compound  space group  method  result
orthorhombic GaKOSe  Pmm2  SevenNet-0 (machine-learned potential)  volume of the unit cell 93.11 Å³; number of formula units Z 1
rhombohedral MoTi4N5  R-3m  PBE  volume of the unit cell (hexagonal axes) 290.7 Å³; number of atoms in the cell 30; volume per atom 9.691 Å³
Cr2S2Cl  Pnma  r2SCAN  volume of the unit cell 381.0 Å³; number of formula units Z 4
CaPrSi3  Cmcm  r2SCAN  volume of the unit cell (Z = 4) 437.8 Å³; volume per atom 21.89 Å³
Gd6Zn23  Fm-3m  r2SCAN  volume of the unit cell (Z = 4) 2013 Å³
Fe2NiIr  I4/mmm  r2SCAN  volume of the unit cell 98.56 Å³; number of formula units Z 2
monoclinic Sc3AsS2Se4  Cm  rVV10  volume of the unit cell (20 atoms) 467.5 Å³; volume per atom 23.38 Å³
orthorhombic AgLi5As2  Pmmn  HSE06  volume of the unit cell 262.9 Å³; number of atoms in the cell 16; volume per atom 16.43 Å³
wurtzite ZnTe  P63mc  PBE  volume of the unit cell (Z = 2) 118.1 Å³
tetragonal HgF  I4/mmm  rVV10  volume of the unit cell 151.4 Å³; number of atoms in the cell 8
TlCu2NbS4  Ama2  SevenNet-0 (machine-learned potential)  volume of the unit cell (32 atoms) 815.2 Å³
tetragonal CsBrF  I4/mmm  PBEsol  volume of the unit cell (Z = 4) 358.8 Å³